When GaBP2 (P-4m2) (at 1.5 GPa) is calculated with PBEsol, the change in volume is -1.240 %.